We ran SevenNet-0 (machine-learned potential) on AcN4VZn2 in I-42m, tetragonal and found that its volume of the unit cell (16 atoms) is 212.9 Å³ and its volume per atom is 13.30 Å³.
When BHo5Si3 in P63/mcm, hexagonal is calculated with r2SCAN meta-GGA, the volume of the conventional unit cell is 392.6 Å³ and the number of formula units Z is 2.
When AlNi2Ti2 in P4/mbm, tetragonal is calculated with SevenNet-l3i5 (machine-learned potential), the cell volume V is 139.0 Å³ and the number of formula units Z is 2.
We ran r²SCAN+D3(BJ) on PtS5SeSn2 in Cm, monoclinic and found that its cell volume (Z = 2) is 399.7 Å³.
We ran CHGNet 0.3.0+D3(BJ) (machine-learned potential) on matlockite-type bismuth oxyiodide and found that its conventional cell volume (Z = 2) is 147.4 Å³.
We ran r2SCAN meta-GGA on ZrGe in Cmcm and found that its volume of the conventional unit cell is 150.1 Å³, its number of atoms in the cell is 8 and its volume per atom is 18.77 Å³.
When CuMo in P4/mmm, tetragonal is calculated with DFT-LDA, the unit cell volume is 25.97 Å³ and the number of formula units Z is 1.
When cubic perovskite TlMnCl3 in Pm-3m is calculated with vdW-DF-cx, the volume of the unit cell is 120.6 Å³, the number of atoms in the cell is 5 and the volume per atom is 24.13 Å³.